Calculated properties

Compound & Symmetry & Case & Theory & Remark & Result & experimental value \\
\hline
Ba5OS4 & R-3m & - & HSE06 & - & calculated bandgap 3.09 eV & - \\
Ti2O2F3 & Cc & - & r2SCAN+U and HSE06 & - & C11 236 GPa; C12 68.7 GPa; C13 51.3 GPa; C22 167 GPa; C23 85.2 GPa; C33 173 GPa & - \\
SrCoF6 & R-3 & - & r2SCAN+U & - & volume 13.7 Å3/atom & - \\
GeSb2S4 & R-3m & -3% biaxial strain in the (0001) plane, other dimensions held & r2SCAN+rVV10 & - & minimum optical phonon frequency ω_min at the Γ point (imaginary modes negative) 45.08 cm-1 & - \\
Sr3Rh(CN)3 & P63/m & - & derived from AMSET without the carriers' screening of phonons (r2SCAN's bands fitted to HSE06's, with spin-orbit coupling), and from the phonons' Boltzmann equation (r2SCAN) & - & ZT_max (p-type, T = 600 K, κ_ph scaled from 300 K) 0.16 & - \\
EuBr2·H2O & Pnma & - & r²SCAN & - & net magnetization 1.17 μ_B/atom & - \\
zinc dicyanamide (ZnC4N6) & Pnma & - & r2SCAN+rVV10 shifted to the HSE06 gap & - & index of refraction along a at a wavelength of 589 nm 1.90; index of refraction along b at a wavelength of 589 nm 1.87; real part of the refractive index for E ∥ c at 589 nm 1.53 & Zn(N(CN)2)2 (phase not stated): refractive index 1.698 (single crystal, at 589 nm, middle principal value) \\
HfZrMo4O16 & C2 & -0.5% biaxial strain in the (001) plane & r²SCAN & - & effective mass of electrons 1.62 m_0 & - \\
Y3PtGa5 & P-62m & - & r²SCAN & - & electric field gradient V_zz at Y -4.39 ×10²¹ V/m²; η of the EFG at Y 0.45 & - \\
BeZn5Se6 & P3m1 & - & SOGGA & - & average ε_∞ 7.072; directionally averaged long-wavelength refractive index 2.659; birefringence (n_e − n_o) 0.038 & - \\
TlCu2O2 & Imma & - & r²SCAN & - & mass density 8.04 g/cm3; formation energy ΔE_cp relative to the most competing phases -11 meV per atom; cohesion energy 3.78 eV per atom & - \\
AlHf4N3 & P63/mmc & - & r²SCAN & - & enthalpy of formation -1.54 eV per atom & - \\
Cs2PbF4 & I4/mmm & - & r2SCAN+SOC & - & VB spin splitting 0.00 meV; VB spin-splitting coefficient α 0.00 eV Å; spin-orbit-induced spin splitting in the conduction band 0.00 meV; spin-splitting coefficient α for conduction electrons 0.00 eV Å & - \\
Mn3Cr3S8 & R-3m & - & r²SCAN & - & calculated bandgap 0.00 eV & - \\
HfPdPtAu & I-4m2 & - & r²SCAN & - & plasma frequency 4.8 eV; square root of the mean-square Fermi velocity 0.72 ×10⁶ m/s; ħω_ln 13 meV; α²F(ω)/ω-weighted RMS phonon energy 14 meV; product λ⟨ω²⟩ of electron-phonon coupling strength and mean-square phonon energy 33 meV²; phonon energy at which the cumulative electron-phonon coupling λ(ω) reaches half its total 13 meV & - \\
1L-SnO on a Zn(0001) electrode & - & - & r2SCAN+rVV10 & - & unrelaxed interfacial cleavage energy 0.421 J/m^2; interlayer distance 3.16 angstrom; contact work function 4.31 eV; vacuum level change (sheet-covered minus bare surface) -0.573 eV & - \\
Sc5MgZr4 & P4/mmm & - & r²SCAN & - & Sc 3d projected DOS at the Fermi level (states/eV per Sc atom) 0.79; Zr 4d projected DOS at the Fermi level (states/eV per Zr atom) 1.04 & - \\
calcium oxide (CaO) & - & on the r2SCAN structure & G0W0 from PBE & - & calculated direct gap E_g^dir 6.64 eV & smallest direct gap 6.88 eV (NaCl type, single crystal, 2 K, direct gap at X point) \\
Bi3Se4Br & C2/m & at 600 K & r2SCAN+rVV10 & - & 100 × F_cubic/F_harmonic at classical thermal displacements 26; Γ_4ph as a percentage of Γ_total for heat-carrying phonons 20; coherences' conductivity κ_C as a percentage of total lattice thermal conductivity 33 & - \\
AgZn3GaS5 & P1 & Ga-site vacancy, site 1a at 0.01 0.19 0.6, in the growth that favours it most & r2SCAN with HSE06 band edges & further charges may be stable & formation energy (charge +2, Fermi level at VBM) 1.39 eV; formation energy (charge +1, Fermi level at VBM) 1.54 eV; formation energy (charge 0, Fermi level at VBM) 2.48 eV; formation energy (charge -1, Fermi level at VBM) 3.37 eV; formation energy (charge -2, Fermi level at VBM) 4.98 eV; formation energy (charge -3, Fermi level at VBM) 6.81 eV & - \\
CuAg3Au4 & I4/mmm & - & r²SCAN & - & volume 16.7 Å3/atom & - \\
ScMn2Al & P4mm & - & r²SCAN & - & absorptive part of the interband relative permittivity at 0.5 eV 53; absorptive part of the interband relative permittivity at 0.75 eV 37; absorptive part of the interband relative permittivity at 1 eV 39; absorptive part of the interband relative permittivity at 1.25 eV 30; absorptive part of the interband relative permittivity at 1.5 eV 28; absorptive part of the interband relative permittivity at 2 eV 24 & - \\
NpRh2Ge2 (103) & I4/mmm & outermost layer Rh, subsurface Ge & r²SCAN & - & Δz of surface Rh (positive away from the slab center) -0.45 angstrom & - \\
Cs3Na2CeBr9 & P-3m1 & - & HSE06 & - & calculated bandgap 1.40 eV & - \\